First-principles data

Compound	Space group	Case	Functional	Remark	Computed VBM–CBM gap [eV]	expt.
VBr2 (vanadium(II) bromide)	P-3m1	-	r²SCAN+rVV10	-	2.30	-
Zn2Ge2As3P	Fmm2	-	HSE06	-	0.29	-
HoIn	Pm-3m	-	r2SCAN	4f levels left out	0.00	-
TlNdO2	Fd-3m	-	HSE06	4f levels left out	2.44	-
Mn3CuAl4	I4/mmm	-	r2SCAN	-	0.00	-
SrAcAlO4	Cmcm	-	r2SCAN	-	3.81	-
Ag2CuF4	Cmce	-	r2SCAN	-	0.78	-
BPO4 (boron phosphate)	P61	-	evGW0	-	11.02	-
DyAlGe	Cmcm	-	PBE	4f levels left out	0.00	-
Sc6NiSi2	P-62m	-	PBE	-	0.00	-
Zr3Ge3N8	R3	-2% equibiaxial strain in (0001)	HSE06@PBE	-	3.59	-
c-boron phosphide	-	shear strain of +1.12% between the [110] and [001] directions	GFN1-xTB (tight binding)	-	2.04	unstrained BP (F-43m): band gap = 2.1 eV (indirect)